CaLa2Si6 (No. 191) by r²SCAN => spectral width of the hyperbolic regime 0.00 eV, mean imaginary part of the interband dielectric function from 800 to 2500 nm 42
Y2ZnS4 (No. 227), mobile holes (h⁺) by HSE06 + SOC => peak thermoelectric power factor per relaxation time at 300 K for a thermopower magnitude of 100 μV/K or more 9.9 ×10¹⁰ W/(m K² s)
In0.5Al0.5P/In0.1875Ga0.8125As0.875P0.125 on In0.1875Al0.8125As(001) by HSE06 + SOC => barrier height for holes going from In0.5Al0.5P to In0.1875Ga0.8125As0.875P0.125 -0.689 eV, calculated bandgap of In0.5Al0.5P 2.063 eV, calculated bandgap of In0.1875Ga0.8125As0.875P0.125 1.051 eV
Rb3Tl2I5 (C2/m), O on I's site, site 2c at 0 0 0.5 by r2SCAN+rVV10 with HSE06 band edges => (0/+1) donor level above the valence band 0.69 eV, (0/+1) donor level below the conduction band 3.11 eV, (-1/0) acceptor level above the valence band 1.01 eV, (-1/0) acceptor level below the conduction band 2.79 eV